First-principles data

trigonal Mn$_2$N$_3$ [P$\bar{3}$m1], double counting: following, bands: pbesol, kelvin: 600 by PBEsol+DMFT at 600 K => magnetic-ion share of the DMFT DOS at the gap edge where that share is smaller (0 if gapless or if a wide band sets the gap) 0.00 %, mean persistent Mn moment (DMFT) 0.30 μB
cubic Hf$_3$VPd$_4$Sn$_4$ [P$\bar{4}$3m], double counting: fixed, bands: r2scan, kelvin: 600 by r²SCAN+DMFT at 600 K with a fixed double counting => magnetic-ion share of the DMFT DOS at the gap edge where that share is smaller (0 if gapless or if a wide band sets the gap) 0.00 %
monoclinic La$_2$CoSi [P2$_1$/m], double counting: fixed, bands: r2scan, kelvin: 600 by r²SCAN+DMFT at 600 K with a fixed double counting => magnetic-ion share of the DMFT DOS at the gap edge where that share is smaller (0 if gapless or if a wide band sets the gap) 0.00 %
HfMn2H2 [I-4], u: 5.4, double counting: fixed, bands: r2scan, kelvin: 600 by r²SCAN+DMFT at 600 K with U = 5.4 eV and a fixed double counting => magnetic-ion share of the DMFT DOS at the gap edge where that share is smaller (0 if gapless or if a wide band sets the gap) 0.00 %
cubic Ti$_3$Mn [Fm$\bar{3}$m], double counting: fixed, bands: pbesol, kelvin: 600 by PBEsol+DMFT at 600 K with a fixed double counting => magnetic-ion share of the DMFT DOS at the gap edge where that share is smaller (0 if gapless or if a wide band sets the gap) 0.00 %
MnFe4Si3 [Amm2] by PBEsol+DMFT at 600 K with a fixed double counting => magnetic-ion share of the DMFT DOS at the gap edge where that share is smaller (0 if gapless or if a wide band sets the gap) 0.00 %, mean persistent Mn moment (DMFT) 2.30 μB
tetragonal FeNiB [P4/nbm], double counting: fixed, bands: r2scan, kelvin: 600 by r²SCAN+DMFT at 600 K with a fixed double counting => magnetic-ion share of the DMFT DOS at the gap edge where that share is smaller (0 if gapless or if a wide band sets the gap) 0.00 %
tetragonal Ta$_2$TcO$_7$ [I$\bar{4}$m2], u: 3.0, j: 0.4, double counting: following, bands: r2scan, kelvin: 600 by r²SCAN+DMFT at 600 K with U = 3 eV and J = 0.4 eV => magnetic-ion share of the DMFT DOS at the gap edge where that share is smaller (0 if gapless or if a wide band sets the gap) 0.00 %
L10 MnPd [P4/mmm] by r²SCAN+DMFT at 600 K with a fixed double counting => magnetic-ion share of the DMFT DOS at the gap edge where that share is smaller (0 if gapless or if a wide band sets the gap) 0.00 %, mean persistent Mn moment (DMFT) 3.90 μB
trigonal VFe$_4$Co [P3m1], double counting: fixed, bands: pbesol, kelvin: 600 by PBEsol+DMFT at 600 K with a fixed double counting => magnetic-ion share of the DMFT DOS at the gap edge where that share is smaller (0 if gapless or if a wide band sets the gap) 0.00 %, mean persistent Fe moment (DMFT) 1.60 μB
FeCo2Pd2Pt [Amm2], double counting: fixed, bands: pbesol, kelvin: 600 by PBEsol+DMFT at 600 K with a fixed double counting => magnetic-ion share of the DMFT DOS at the gap edge where that share is smaller (0 if gapless or if a wide band sets the gap) 0.00 %, mean persistent Fe moment (DMFT) 2.86 μB
orthorhombic HfWN$_2$ [Pnma] by PBEsol+DMFT at 600 K => magnetic-ion share of the DMFT DOS at the gap edge where that share is smaller (0 if gapless or if a wide band sets the gap) 0.00 %